Calculated properties

Calculations on trigonal Cs₃Li₂UCl₉ in P3̄m1, No. 164 with r²SCAN+U yield an other spins edge below the valence band top of 0.65 eV and an other spins edge above the conduction band bottom of 0.93 eV.
Calculations on KEuVSe4 in P21/m with r²SCAN+rVV10 yield an other spins edge below the valence band top of 1.04 eV and an other spins edge above the conduction band bottom of 0.32 eV.
Calculations on monoclinic Ba₂CuZnFe₂F₁₄ in C2/c, No. 15 with r²SCAN+U yield an other spins edge below the valence band top of 0.60 eV and an other spins edge above the conduction band bottom of 0.11 eV.
Calculations on monoclinic Rb₃ScCr₂S₆ in C2/m, No. 12 with r2SCAN yield an other spins edge below the valence band top of 0.15 eV and an other spins edge above the conduction band bottom of 0.14 eV.
Calculations on rhombohedral Rb₄Np₃PuSe₈ in R3̄m, No. 166 with r²SCAN+rVV10 yield an other spins edge below the valence band top of 1.78 eV and an other spins edge above the conduction band bottom of 0.81 eV.
Calculations on rhombohedral MgNiFe₄O₈ in R3m, No. 160 with r²SCAN+U yield an other spins edge below the valence band top of 0.77 eV and an other spins edge above the conduction band bottom of 0.45 eV.
Calculations on monoclinic CeIn₃Br₆ in P2₁/c, No. 14 with r²SCAN+U yield an other spins edge below the valence band top of 0.31 eV and an other spins edge above the conduction band bottom of 0.73 eV.
Calculations on MgV3O6 in P1 with r²SCAN+U yield an other spins edge below the valence band top of 2.47 eV and an other spins edge above the conduction band bottom of 1.07 eV.
With r²SCAN+rVV10, we obtain for monoclinic CsEuVS₄ in P2₁/m, No. 11 an other spins edge below the valence band top of 1.50 eV and an other spins edge above the conduction band bottom of 0.29 eV.
Calculations on orthorhombic LaGd₃O₄Cl₄ in Amm2, No. 38 with r2SCAN yield an other spins edge below the valence band top of 0.02 eV and an other spins edge above the conduction band bottom of 0.12 eV.
Calculations on monoclinic Eu₂Mg₃H₁₀ in C2/m, No. 12 with r2SCAN yield an other spins edge below the valence band top of 2.49 eV and an other spins edge above the conduction band bottom of 0.45 eV.
With r²SCAN+U, we obtain for monoclinic PbFe₃(CO₃)₄ in C2, No. 5 an other spins edge below the valence band top of 0.17 eV and an other spins edge above the conduction band bottom of 0.19 eV.
Calculations on CrSbSe in P213 with r2SCAN yield an other spins edge below the valence band top of 0.12 eV and an other spins edge above the conduction band bottom of 0.57 eV.
Calculations on cubic LiCe(BH₄)₃Cl in I4̄3m, No. 217 with r2SCAN yield an other spins edge below the valence band top of 2.80 eV and an other spins edge above the conduction band bottom of 0.86 eV.
Calculations on rhombohedral Rb₂ZnU₃S₈ in R3m, No. 160 with r²SCAN+rVV10 yield an other spins edge below the valence band top of 1.66 eV and an other spins edge above the conduction band bottom of 0.90 eV.
With r²SCAN+U, we obtain for rhombohedral LiVF₃ in R3c, No. 161 an other spins edge below the valence band top of 5.46 eV and an other spins edge above the conduction band bottom of 0.67 eV.
With r2SCAN, we obtain for triclinic Ca₁₃Nb₃Si₈O₃₆ in P1, No. 1 an other spins edge below the valence band top of 2.27 eV and an other spins edge above the conduction band bottom of 0.05 eV.
Calculations on orthorhombic EuSbBS₄ in Pnma, No. 62 with r2SCAN yield an other spins edge below the valence band top of 2.10 eV and an other spins edge above the conduction band bottom of 0.14 eV.